crystal & space group & theory & energy above hull [meV/atom] & states at Fermi level [per eV per atom] & unenhanced Sommerfeld coefficient [mJ/(mol K²)] & density [g/cm³] \\
\hline
Nd2Ni2In & P4/mbm & DFT (r2SCAN) & 25 & 0.64 & 7.50 & 8.04 \\